ordered Hf0.5Zr0.5Ni2 [F-43m] by r2SCAN meta-GGA → wavelength of the reflectance dip 450 nm, R_min at the reflectivity dip 51 %
WSe2 [P-6m2] by r2SCAN+rVV10 → band-gap shift per unit pressure -96.8 meV/GPa, calculated change in band gap per unit volumetric strain 3.43 eV, calculated direct band gap deformation potential ∂Eg,dir/∂ln V -0.36 eV, incompressibility K 35.4 GPa; vs experiment: WSe2 (P63/mmc): bulk modulus = 72 GPa
Sc2V3O8 [P-1] by HSE06 hybrid DFT → largest unsigned sphere-projected magnetic moment among vanadium sites 1.50 μ_B
Gd2Mn3Cu9P7 [P-6] by r2SCAN meta-GGA → CIE 1976 lightness 76, a* coordinate in CIELAB color space 0.00, CIELAB yellow-blue coordinate b* 3, C* 3
BaPdCl5 [Immm] by r2SCAN+rVV10 shifted to the HSE06 gap → direct-transition absorption onset at α = 10 × 10⁴ cm⁻¹ 1.12 eV, ideal solar conversion efficiency of a 0.5 micron thick PV cell without phonon-assisted absorption 31.4 %
Al3GaPAs3 [Cm] by GFN1-xTB (tight binding) → mean atomic volume 22.0 Å³ per atom
Sr2InTaO6 [Fm-3m] by r2SCAN shifted to the HSE06 gap → direct-transition absorption onset at α = 10 × 10⁴ cm⁻¹ 6.30 eV, α at 589 nm (direct transitions only) 0.00 per μm, ideal solar conversion efficiency of a 0.5 micron thick PV cell without phonon-assisted absorption 0.0 %
CuNi2S4 [Fd-3m] by r2SCAN meta-GGA → shear modulus 41.7 GPa, E 111 GPa, transverse contraction ratio 0.33, calculated density 4.72 g/cc, incompressibility K 110 GPa, elastic anisotropy (universal index) 0.46; vs experiment: density = 4.76 g/cm³ (fletcherite)